{"formula": "thiospinel NiCo2S4", "xc": "DFT (r2SCAN)", "conventional cell volume [Å³]": 803.2, "number of atoms in the cell": 56, "volume per atom [Å³]": 14.34}